DFT results

HfTaB4 [Immm] by PET-OMat-S (machine-learned potential) -> unit cell volume 114.5 Å³, number of atoms in the cell 12